First-principles data

At the r²SCAN level, tetragonal Fe2IrPt2 (space group No. 139) shows a bulk modulus of 237 GPa.